First-principles data

HSE06+D3(BJ) run on VZnBr4 [C2/m] (remark: not the ground state; without LO-TO splitting) finished: highest optical phonon frequency at Γ = 254 cm⁻¹
r2SCAN+rVV10 with HSE06 band edges run on tetragonal MgSiAs2 (110) covered by tetragonal AgGaSe2 (110) (remark: not checked against measurements) finished: VBO (AgGaSe2 − MgSiAs2) = -0.22 eV, CBO (AgGaSe2 − MgSiAs2) = -0.59 eV
DFT (r2SCAN) run on Mo2Cr [Cmcm] finished: electric field gradient (EFG) Vzz at chromium nuclei = 0.81 ×10²¹ V/m², electric field gradient asymmetry η at the chromium nucleus = 0.87, size of the Cr NMR quadrupolar coupling CQ = 2.93 MHz, highest Cr NQR frequency = 1.64 MHz
DFT (r2SCAN) run on EuAl2As2O7 [R32] finished: formation energy relative to the convex hull = 40 meV/atom, cohesive energy of the solid = 5.41 eV per atom, density = 4.24 g/cm^3